Simulation summary

ReOs2 (Cmcm, no. 63), neutral vacancy on the Os sublattice, Os-rich by DFT (r2SCAN) → formation energy E_f 3.34 eV
FeInGaO4 (Imma, no. 74), neutral vacancy on the Ga sublattice, 28-atom supercell, elemental reference states by DFT-PBEsol → formation energy E_f 2.83 eV
Y3Ir2Pd (Cmmm, no. 65), neutral vacancy on the Ir sublattice, 24-atom supercell, elemental reference states by r2SCAN+SOC → formation energy E_f 1.29 eV
SrCa2Pt (Pnma), neutral Sr vacancy, 32-atom cell, from the pure elements by SevenNet-l3i5 (machine-learned potential) → formation energy E_f 1.07 eV
In4Al3P5Sb2 (Cm), neutral Al vacancy (site 3 of 3), 42-atom cell, from the pure elements by DFT (r2SCAN) (remark: doubtful) → formation energy E_f 3.47 eV
Pb4CdSTe4 (C2/m, no. 12), neutral vacancy on the Pb sublattice (next to 6 Te), 30-atom supercell, elemental reference states by DFT-PBEsol → formation energy E_f 1.83 eV
Ge7SSe5Te (Cm, no. 8), neutral H interstitial defect, 42-atom supercell, elemental reference states by MACE-MPA-0 (machine-learned potential) → formation energy E_f 0.46 eV
Cd2Zn4S3Se3 (Pm, no. 6), neutral vacancy on the S sublattice (site 2 of 3), 24-atom supercell, elemental reference states by optB88-vdW (remark: doubtful: it includes the strain energy of another functional's geometry) → formation energy E_f 3.07 eV